At the hybrid DFT (HSE06) level, TeBr2Cl2 (space group P2/c) shows a calculated band gap of 3.11 eV.
According to DFT (r2SCAN), rock-salt ThS has a net magnetic moment of 0.00 μB/atom.
At the DFT (r2SCAN) level, Li3TlSnSe4 (lithium thallium tin selenide) (space group #215) shows a density of 4.10 g/cm³, an energy above competing phases of 64 meV/atom and a cohesive energy of 3.14 eV/atom.
According to DFT-PBE, Ni2GeSi (space group Pmm2) (+2.4% uniaxial strain along [100]) has a calculated band gap of 0.00 eV.